First-principles data

Q: What does r2SCAN+rVV10 give for Sn2AlZnAs4 (I-42m, No. 121)?
A: The unscreened plasma energy of free electrons is 3.52 eV, the least unscreened plasma energy over polarisations is 3.21 eV, the lowest plasmon is 1.22 eV, the width of clear window above plasmon is 0.00 eV, the sunlight absorbed by an opaque piece is 65 % and the daylight through a 10 nm film is 52 %.